Calculated properties

Task: estimate the DFT-r2SCAN result for Sn<sub>4</sub>Ir<sub>4</sub>Sr<sub>3</sub> in I-43m, cubic.
Answer: plasma energy 2.1 eV, root mean square Fermi speed 0.21 ×10⁶ m/s, states of both spins at Fermi level 0.90 per eV per atom, electron phonon coupling lambda 0.64, transport electron phonon coupling 0.65 and phonon energy below which half of the transport coupling lies 12 meV

Q: What does DFT-r2SCAN give for A15 Mo3Sn in Pm-3n?
A: The plasma energy is 5.4 eV, the root mean square Fermi speed is 0.57 ×10⁶ m/s, the coupling weighted logarithmic mean phonon energy is 21 meV, the coupling weighted root mean square phonon energy is 22 meV, the lambda times mean square phonon energy is 240 meV² and the phonon energy below which half of lambda lies is 23 meV.